Compound; Space group; Method; Fröhlich polaron coupling constant αe of conduction-band electrons; Large-polaron binding energy Ep (electrons) [meV]; Phonon-renormalised electron mass (Fröhlich polaron) [m0]; Fröhlich coupling constant for holes; Hole Fröhlich polaron binding energy E_pol [meV]
CdMgSi2P4; #82; DFT (r2SCAN); 0.27; 13.2; 0.413; 0.29; 14.1